First-principles data

VCo2Ni in R-3m by r2SCAN meta-GGA => single-axis rms displacement u_rms (V, 0 K) 0.040 Å, single-axis rms displacement u_rms (Co, 0 K) 0.037 Å, single-axis rms displacement u_rms (Ni, 0 K) 0.039 Å
cubic Ga6Ba4O12S in I-43m by r2SCAN meta-GGA => single-axis rms displacement u_rms (Ba, 0 K) 0.041 Å, single-axis rms displacement u_rms (Ga, 0 K) 0.039 Å, single-axis rms displacement u_rms (O, 0 K) 0.065 Å, single-axis rms displacement u_rms (S, 0 K) 0.061 Å
monoclinic In2ZnAg2S5 in Cm by r2SCAN meta-GGA => single-axis rms displacement u_rms (Ag, 0 K) 0.056 Å, single-axis rms displacement u_rms (Zn, 0 K) 0.051 Å, single-axis rms displacement u_rms (In, 0 K) 0.043 Å, single-axis rms displacement u_rms (S, 0 K) 0.054 Å
scheelite-type LuVO4 in I41/a by r2SCAN meta-GGA => single-axis rms displacement u_rms (Lu, 0 K) 0.030 Å, single-axis rms displacement u_rms (V, 0 K) 0.036 Å, single-axis rms displacement u_rms (O, 0 K) 0.056 Å
PtAg3 in Pm-3m by r2SCAN meta-GGA => single-axis rms displacement u_rms (Pt, 0 K) 0.033 Å, single-axis rms displacement u_rms (Ag, 0 K) 0.038 Å
hexagonal FeDy6Te2 in P-62m by r2SCAN+rVV10 => single-axis rms displacement u_rms (Dy, 0 K) 0.036 Å, single-axis rms displacement u_rms (Fe, 0 K) 0.050 Å, single-axis rms displacement u_rms (Te, 0 K) 0.037 Å
rock-salt cesium fluoride by r2SCAN meta-GGA => single-axis rms displacement u_rms (Cs, 0 K) 0.049 Å, single-axis rms displacement u_rms (F, 0 K) 0.081 Å
CdGa4P4S in R3m by r2SCAN meta-GGA => single-axis rms displacement u_rms (Cd, 0 K) 0.045 Å, single-axis rms displacement u_rms (Ga, 0 K) 0.042 Å, single-axis rms displacement u_rms (P, 0 K) 0.047 Å, single-axis rms displacement u_rms (S, 0 K) 0.051 Å
hexagonal SnAgLa3Se7 in P63 by r2SCAN+rVV10 => single-axis rms displacement u_rms (Ag, 0 K) 0.048 Å, single-axis rms displacement u_rms (La, 0 K) 0.038 Å, single-axis rms displacement u_rms (Sn, 0 K) 0.038 Å, single-axis rms displacement u_rms (Se, 0 K) 0.044 Å
trigonal BaZn3B2O6F2 in P-3 by r2SCAN meta-GGA => single-axis rms displacement u_rms (Ba, 0 K) 0.040 Å, single-axis rms displacement u_rms (Zn, 0 K) 0.042 Å, single-axis rms displacement u_rms (B, 0 K) 0.053 Å, single-axis rms displacement u_rms (O, 0 K) 0.057 Å, single-axis rms displacement u_rms (F, 0 K) 0.068 Å
monoclinic Co2Cs3F9 in C2/c by r2SCAN+U => single-axis rms displacement u_rms (Cs, 0 K) 0.048 Å, single-axis rms displacement u_rms (Co, 0 K) 0.046 Å, single-axis rms displacement u_rms (F, 0 K) 0.071 Å
monoclinic ZrHf2Ca3N6 in C2/m by r2SCAN meta-GGA => single-axis rms displacement u_rms (Ca, 0 K) 0.043 Å, single-axis rms displacement u_rms (Hf, 0 K) 0.028 Å, single-axis rms displacement u_rms (Zr, 0 K) 0.033 Å, single-axis rms displacement u_rms (N, 0 K) 0.053 Å
monoclinic PZO in P21/c by r2SCAN meta-GGA => single-axis rms displacement u_rms (Pb, 0 K) 0.035 Å, single-axis rms displacement u_rms (Zr, 0 K) 0.034 Å, single-axis rms displacement u_rms (O, 0 K) 0.060 Å
monoclinic SRO in C2/m by r2SCAN meta-GGA => single-axis rms displacement u_rms (Sr, 0 K) 0.039 Å, single-axis rms displacement u_rms (Ru, 0 K) 0.029 Å, single-axis rms displacement u_rms (O, 0 K) 0.053 Å
orthorhombic iron disilicide by r2SCAN meta-GGA => single-axis rms displacement u_rms (Fe, 0 K) 0.034 Å, single-axis rms displacement u_rms (Si, 0 K) 0.043 Å